Simulation summary

r²SCAN+rVV10 predicts that P3121 BaZnO2(01-12) on F-43m CuI(110) has an interfacial work of separation of 0.84 J m-2, a shortest distance across the interface of 1.87 angstrom and an interface dipole of -0.74 eV.
r²SCAN+rVV10 gives tetragonal Sr3SiO5(110)/hexagonal ZnO(10-10) an interfacial work of separation of 1.20 J m-2, a shortest distance across the interface of 2.01 angstrom and an interface dipole of -1.74 eV.
r²SCAN+rVV10 predicts that tetragonal Ba2OTe(001)/orthorhombic ScAlO3(100) has an interfacial work of separation of 0.573 J m-2, a shortest distance across the interface of 2.85 angstrom and an interface dipole of -0.480 eV.
r²SCAN+rVV10 gives hexagonal MoP(10-10)/orthorhombic Pd2B(010) an interfacial work of separation of 2.55 J m-2, a shortest distance across the interface of 1.96 angstrom and a V_CPD of 0.81 eV.
r²SCAN+rVV10 gives Au(111) on SrMoO4(112) (scheelite structure) (remark: this method failed a lab check: a work of adhesion's change between two substrates) an interfacial work of separation of 0.53 J m-2, a work of adhesion (capped at twice the metal surface energy) of 0.53 J m-2 and a θc of 124 deg.
r²SCAN+rVV10 predicts that TiN(001)/TaN-ended TaN(10−11) (tungsten carbide structure) has an interfacial work of separation of 2.21 J m-2, a work of adhesion (capped at twice the metal surface energy) of 2.21 J m-2, a θc of 76 deg and an equilibrium interface separation deq of 2.18 angstrom.
r²SCAN+rVV10 predicts that Zn(0001)/CoSi(001) (FeSi structure) has an interfacial work of separation of 1.99 J m-2, a work of adhesion (capped at twice the metal surface energy) of 1.15 J m-2, a θc of 0 deg and an equilibrium interface separation deq of 1.98 angstrom.
r²SCAN+rVV10 predicts that tetragonal FePt(001)/cubic SrTiO3(100) (remark: this method failed a lab check: work of separation) has an interfacial work of separation of 3.17 J m-2.
r²SCAN+rVV10 gives cubic Laves phase HfMo2(110)/D88 Ti5Si3(10-10) an interfacial work of separation of 5.73 J m-2, a shortest distance across the interface of 2.42 angstrom and a V_CPD of 0.0527 eV.
r²SCAN+rVV10 predicts that cubic CuBr(110)/cubic GaP(110) has an interfacial work of separation of 1.15 J m-2, a minimum film–substrate interatomic distance of 2.16 angstrom and an interface dipole of -0.14 eV.
r²SCAN+rVV10 predicts that hexagonal AlN(10-10)/orthorhombic Ge2ON2(010), fit 2 has an interfacial work of separation of 3.84 J m-2, a shortest distance across the interface of 1.84 angstrom and an interface dipole of -0.841 eV.
r²SCAN+rVV10 predicts that P-3m1 Ge2Sb2Te5(0001) on P63/mmc Zr2N2S(0001) has an interfacial work of separation of 0.339 J m-2, a shortest distance across the interface of 3.27 angstrom and an interface dipole of -0.101 eV.
r²SCAN+rVV10 predicts that I4/mmm BaO2(001) on Fd-3m ZnGa2O4(100) has an interfacial work of separation of 0.81 J m-2 and a shortest distance across the interface of 1.88 angstrom.
r²SCAN+rVV10 gives rhombohedral MgCN2(01-12)/hexagonal WSe2(0001) an interfacial work of separation of 0.33 J m-2, a shortest distance across the interface of 3.23 angstrom and an interface dipole of 0.01 eV.
r²SCAN+rVV10 predicts that orthorhombic Ni2Si(001)/rhombohedral MgB9N(10-11) (remark: this method failed a lab check: work of separation) has an interfacial work of separation of 3.25 J m-2.
r²SCAN+rVV10 predicts that P63/mmc Mg(10-11) on P63mc Ru7B3(10-10) has an interfacial work of separation of 3.49 J m-2, a shortest distance across the interface of 2.48 angstrom and a V_CPD of -0.98 eV.